Simulation summary

According to r2SCAN+rVV10, Rb2NaSbCl6 (Fm-3m) has a unit cell volume (40 atoms) of 1182 Å³.
At the r2SCAN+D3 level, BiNbO4 (Pnna) shows a unit cell volume (Z = 4) of 331.0 Å³.
According to GGA-PBEsol, Ti₄CN₃ (R-3m, #166) has a volume of the conventional unit cell (hexagonal axes, Z = 3) of 226.5 Å³ and a volume per atom of 9.439 Å³.
According to r²SCAN, ZrTi₄N₄ (I4/m, #87) has a unit-cell volume of 199.1 Å³ and a number of formula units Z of 2.